First-principles data

Crystal, Space group, Case, Functional, "RPBE E_ads(N2, molecular) [eV]"
orthorhombic Sn3Ca7O2, No. 65, (010) face, RPBE, -0.15